Simulation summary

When Y3TaO7 [C2221] is calculated with DD-RSH-CAM with spin-orbit coupling, the theoretical band gap E_g is 6.46 eV. We ran r²SCAN+rVV10 on strontium scandium bismuth sulfide (Sr2Sc2Bi2S) [I4/mmm, no. 139] and found that its DOS at the Fermi level is 0.69 per eV per atom.